First-principles data

Q: What does r²SCAN+rVV10 with HSE06 band edges give for interstitial H in Mg2ZnTe3 in Cc (in the growth that favours it most)?
A: The formation energy at the VBM for charge state +1 is 0.79 eV and the formation energy at the VBM for charge state -1 is 3.17 eV.

Q: What does r²SCAN+rVV10 with HSE06 band edges give for Ni on Bi's site in BiIn3S4 in Cc (in the growth that favours it most)?
A: The formation energy at the VBM for charge state +3 is -0.48 eV, the formation energy at the VBM for charge state +2 is -0.33 eV, the formation energy at the VBM for charge state +1 is 0.03 eV and the formation energy at the VBM for charge state 0 is 1.22 eV.

Q: What does r²SCAN with HSE06 band edges give for a vacant S site in Ag4HgGe2S7 in #9 (site 4a at 0.39 0.19 0.61, in the growth that favours it most) (remark: further charges may be stable)?
A: The formation energy at the VBM for charge state +2 is -0.15 eV and the formation energy at the VBM for charge state 0 is 0.91 eV.

Q: What does r²SCAN with HSE06 band edges give for F on O's site in InGa7O12 in P-1 (site 2i at 0.06 0.27 0.04, in the growth that favours it most)?
A: The formation energy at the VBM for charge state +1 is -2.76 eV and the formation energy at the VBM for charge state 0 is 1.15 eV.